DFT results

LaCu2 (P6/mmm) | rVV10 | volume of the unit cell (Z = 1): 63.93 Å³ | volume per atom: 21.31 Å³
Ca2PtGe3 (P6/mmm) | DFT (r2SCAN) | volume of the unit cell (12 atoms): 262.0 Å³
ordered PtNiSi1.5Ge0.5 (I4mm) | DFT (PBEsol) | volume of the unit cell: 212.7 Å³ | number of atoms in the cell: 16
orthorhombic OsB2 (Pmmn) | HSEsol | volume of the unit cell (Z = 2): 53.56 Å³
KFe3GeO7 (P3) | DFT (r2SCAN) | volume of the unit cell: 155.8 Å³ | number of formula units Z: 1
Hf5Pd9P7 (Amm2) | DFT (r2SCAN) | volume of the unit cell (Z = 2): 652.3 Å³ | volume per atom: 15.53 Å³
Ba2Zn2SiIn (P-6m2) | DFT-LDA | volume of the unit cell: 164.9 Å³ | number of formula units Z: 1 | volume per atom: 27.49 Å³
ZrPdGeSi (Pmn21) | DFT (PBEsol) | volume of the unit cell (8 atoms): 128.7 Å³
Pb2NbZrO6 (P4/mmm) | DFT (PBEsol) | volume of the unit cell (Z = 1): 137.0 Å³
NaLiNiH4 (I4mm) | DFT (r2SCAN) | volume of the unit cell: 123.8 Å³ | number of formula units Z: 2 | volume per atom: 8.840 Å³
Hf4Sn3B4 (P-6m2) | DFT (r2SCAN) | volume of the unit cell: 172.2 Å³ | number of formula units Z: 1
Li8Ta7WO24 (P1) | DFT (r2SCAN) | volume of the unit cell: 408.8 Å³ | number of formula units Z: 1